Computed values

Within r²SCAN, DyPd2Sn [Fm-3m] (remark: 4f levels left out) is found to have an energy above the convex hull of 15 meV per atom, a density of states at the Fermi level of 0.46 per eV per atom, a Sommerfeld constant without mass enhancement of 4.36 mJ/(mol K²), a theoretical density of 10.74 g cm⁻³ and a SOC-corrected formation energy of -0.904 eV per atom.

Within r²SCAN, Zr3Pt [Cmcm] is found to have an energy above the convex hull of 21 meV per atom, an energy of cohesion of 6.30 eV per atom, a density of states at the Fermi level of 0.99 per eV per atom, a Sommerfeld constant without mass enhancement of 9.32 mJ/(mol K²), a theoretical density of 9.12 g cm⁻³ and a SOC-corrected formation energy of -0.609 eV per atom.

Within r²SCAN, Zn$_{7}$Ga$_{3}$ [P$\bar{1}$] is found to have an energy above the convex hull of 58 meV per atom, an energy of cohesion of 1.82 eV per atom, a density of states at the Fermi level of 0.24 per eV per atom, a Sommerfeld constant without mass enhancement of 5.8 mJ/(mol K²) and a theoretical density of 7.03 g cm⁻³.

Rh$_{2}$Zn$_{2}$Al$_{7}$ [C2/m] was studied in r²SCAN, where its energy above the convex hull equals 57 meV per atom, its energy of cohesion equals 4.00 eV per atom, its density of states at the Fermi level equals 0.22 per eV per atom, its Sommerfeld constant without mass enhancement equals 5.7 mJ/(mol K²) and its theoretical density equals 5.34 g cm⁻³.

Within r²SCAN, BaAg4Sn [F-43m] is found to have an energy above the convex hull of 91 meV per atom, an energy of cohesion of 3.00 eV per atom, a density of states at the Fermi level of 0.03 per eV per atom, a Sommerfeld constant without mass enhancement of 0.42 mJ/(mol K²), a theoretical density of 8.39 g cm⁻³ and a SOC-corrected formation energy of -0.200 eV per atom.

HfZrFeSi$_{2}$ [C2/m] was studied in r²SCAN, where its energy above the convex hull equals 21 meV per atom, its energy of cohesion equals 5.99 eV per atom, its density of states at the Fermi level equals 0.46 per eV per atom, its Sommerfeld constant without mass enhancement equals 5.40 mJ/(mol K²), its theoretical density equals 7.94 g cm⁻³ and its SOC-corrected formation energy equals -0.783 eV per atom.

Ni3Sn-type LaAl3 [P63/mmc] was studied in r²SCAN, where its energy above the convex hull equals 0.0 meV per atom, its energy of cohesion equals 4.16 eV per atom, its density of states at the Fermi level equals 0.34 per eV per atom, its Sommerfeld constant without mass enhancement equals 3.20 mJ/(mol K²) and its theoretical density equals 4.07 g cm⁻³. Measurements on it find a density of 4.12 g/cm³ (X-ray density).

Within r²SCAN, CaIrZnGe [R3m] is found to have an energy above the convex hull of 114 meV per atom, an energy of cohesion of 4.14 eV per atom, a density of states at the Fermi level of 0.36 per eV per atom, a Sommerfeld constant without mass enhancement of 3.40 mJ/(mol K²), a theoretical density of 7.62 g cm⁻³ and a SOC-corrected formation energy of -0.495 eV per atom.